Calculated properties

PBE run on ZrTiSi4 (F222, orthorhombic) finished: cell volume = 371.7 Å³, number of formula units Z = 4, volume per atom = 15.49 Å³
r2SCAN run on Pd2AgGa (P4/mmm, tetragonal) finished: cell volume (4 atoms) = 60.81 Å³, volume per atom = 15.20 Å³
MACE-MPA-0 (machine-learned potential) run on Ni6Ga8Al (R-3, rhombohedral) finished: unit-cell volume (hexagonal axes) = 636.1 Å³, number of formula units Z = 3, volume per atom = 14.14 Å³
r2SCAN run on BaCaMgWN4 (P21/c) finished: unit cell volume = 496.6 Å³, number of formula units Z = 4
optPBE-vdW run on NdPdGa6 (P4/mmm, tetragonal) finished: volume of the conventional unit cell = 157.2 Å³, number of formula units Z = 1, volume per atom = 19.64 Å³
r2SCAN+D4 run on PH2F3 (P1, triclinic) finished: unit-cell volume (Z = 3) = 211.7 Å³
r2SCAN+rVV10 run on RuAl2 (I4/mmm, tetragonal) finished: volume of the conventional unit cell (Z = 2) = 81.87 Å³
PET-OMat-S (machine-learned potential) run on InGaN2 (I-42d, tetragonal) finished: cell volume V = 220.3 Å³, number of formula units Z = 4
PBEsol run on Ti3In (Pmmn, orthorhombic) finished: cell volume V (8 atoms) = 139.9 Å³
optB86b-vdW run on Mg2In2S5 (P-3m1, trigonal) finished: unit cell volume = 201.8 Å³, number of formula units Z = 1, volume per atom = 22.42 Å³
PBEsol run on Hg2AgF3 (P-3m1, trigonal) finished: volume of the unit cell = 89.53 Å³, number of atoms in the cell = 6, volume per atom = 14.92 Å³
PBE+D3(BJ) run on SnS2 (Fd-3m) finished: unit cell volume = 1109 Å³, number of atoms in the cell = 48, volume per atom = 23.10 Å³
r2SCAN run on CdZnHg2STe3 (Amm2, orthorhombic) finished: unit-cell volume (16 atoms) = 497.2 Å³
r2SCAN run on ZrTa2N (P4/nmm, tetragonal) finished: unit cell volume = 123.0 Å³, number of atoms in the cell = 8
r2SCAN+U run on ZnFeAlO4 (Imma) finished: unit-cell volume (Z = 4) = 282.8 Å³
PBE run on CaHg2 (Fd-3m) finished: unit cell volume (24 atoms) = 634.8 Å³, volume per atom = 26.45 Å³
MACE-MPA-0 (machine-learned potential) run on ZrHfO4 (P2/c) finished: unit cell volume = 175.6 Å³, number of atoms in the cell = 12
r2SCAN run on Rb2MgFeH6 (P-3m1, trigonal) finished: unit cell volume = 149.0 Å³, number of atoms in the cell = 10, volume per atom = 14.90 Å³
r2SCAN run on La2Pd15Au2 (R-3m) finished: volume of the conventional unit cell (hexagonal axes) = 990.1 Å³, number of formula units Z = 3, volume per atom = 17.37 Å³
PET-OMat-S (machine-learned potential) run on MgAl2 (Cmcm, orthorhombic) finished: unit cell volume = 220.0 Å³, number of formula units Z = 4
PBE run on NdNi9Sn4 (I4/mcm) finished: volume of the unit cell = 856.8 Å³, number of atoms in the cell = 56
r2SCAN run on TiWO4 (P21/c, monoclinic) finished: cell volume V = 256.6 Å³, number of formula units Z = 4, volume per atom = 10.69 Å³
HSE06 run on CaNiSn (P4/nmm, tetragonal) finished: cell volume V = 136.3 Å³, number of formula units Z = 2
revTPSS run on LaScB2S6 (R-3, rhombohedral) finished: volume of the conventional unit cell (hexagonal axes) = 662.8 Å³, number of formula units Z = 3, volume per atom = 22.09 Å³